First-principles data

AFQMC on cohesion (against r2SCAN) run on Al2SiTe (I-42d, tetragonal) finished: auxiliary-field quantum Monte Carlo correction to the cohesive energy = 0.06 eV/atom